Simulation summary

- Sc4AuAl12 in Im-3m, 197Au Mössbauer spectrum: r2SCAN QS(Au) 0.00 mm/s